Calculated properties

Crystal, Symmetry, Theory, Result
post-perovskite MgGeO3, Cmcm, PET-MAD-S 1.6+D3(BJ) (machine-learned potential), unit-cell volume (Z = 4) 180.3 Å³; volume per atom 9.015 Å³
MgCu4P2, "P42/mnm, No. 136", r²SCAN, cell volume 189.0 Å³; number of formula units Z 2
TiCCl4F4, "P-1, No. 2", r2SCAN+rVV10, volume of the conventional unit cell 381.8 Å³; number of atoms in the cell 20
B20 CrSi, -, MACE-MPA-0 (machine-learned potential), conventional cell volume 100.3 Å³; number of formula units Z 4; volume per atom 12.53 Å³
TiV4MoSi2, "P-4m2, No. 115", r²SCAN, cell volume V (Z = 1) 108.1 Å³; volume per atom 13.51 Å³
V2NiAl2B2, Cmmm, MACE-MPA-0 (machine-learned potential), cell volume V (Z = 2) 151.5 Å³; volume per atom 10.82 Å³
LiAgTe2F10, "P-1, No. 2", HSE06+D3, unit cell volume (28 atoms) 420.8 Å³
CrB3, "R-3m, No. 166", r²SCAN, unit cell volume (hexagonal axes) 176.9 Å³; number of formula units Z 6
Ba3UO6, R-3, r²SCAN, "unit cell volume (hexagonal axes, Z = 3) 559.8 Å³"
SiGe, Imm2, PBEsol, volume of the unit cell (16 atoms) 340.1 Å³
CsOs16Si14Sb2, "I4/mmm, No. 139", r²SCAN, unit-cell volume (Z = 2) 996.6 Å³; volume per atom 15.10 Å³
CsRbW4O12, "F-43m, No. 216", PET-MAD-S 1.6 (machine-learned potential), conventional cell volume 1095 Å³; number of atoms in the cell 72; volume per atom 15.21 Å³
TiP2S6, "P42/m, No. 84", r²SCAN, cell volume V 421.0 Å³; number of atoms in the cell 18
Tl5Cl2Br3, "C2/m, No. 12", r²SCAN, cell volume V 712.3 Å³; number of atoms in the cell 20; volume per atom 35.61 Å³
Ge2In2O5, "P-3m1, No. 164", rVV10, volume of the unit cell (Z = 1) 125.6 Å³
CuAlO2, "I-42d, No. 122", r2SCAN+D3(BJ)-ATM, cell volume (16 atoms) 173.3 Å³; volume per atom 10.83 Å³
UFeB4, "Pbam, No. 55", r²SCAN, unit cell volume 229.7 Å³; number of atoms in the cell 24; volume per atom 9.570 Å³
Sc15MgC8, P3m1, r²SCAN, conventional cell volume (Z = 1) 431.5 Å³
CaMg2PAs, "Cm, No. 8", PET-MAD-S 1.6 (machine-learned potential), cell volume V 224.0 Å³; number of formula units Z 2
AuCu5Cl6, "R3, No. 146", PET-OMat-S (machine-learned potential), unit cell volume (hexagonal axes) 743.2 Å³; number of atoms in the cell 36
spinel CdIn2O4, "Fd-3m, No. 227", revTPSS, unit cell volume (Z = 8) 787.9 Å³
IrTeCl, "P3m1, No. 156", r2SCAN+rVV10, unit-cell volume (3 atoms) 71.69 Å³; volume per atom 23.90 Å³
ErTmO2S, "P3m1, No. 156", r²SCAN, unit cell volume 78.25 Å³; number of atoms in the cell 5
Nb3Ru4Ag, "I4/mmm, No. 139", TM, volume of the conventional unit cell 248.3 Å³; number of atoms in the cell 16